Crystal, Symmetry, Functional, Cell volume [Å³], Number of formula units Z, Volume per atom [Å³]
ZrNb3Si4 (zirconium niobium silicide), Pmm2, MACE-MPA-0 (machine-learned potential), 130.3, 1, 16.29
Cd2GeSiN4, I-4, MACE-MPA-0+D3(BJ) (machine-learned potential), 199.8, 2, 12.49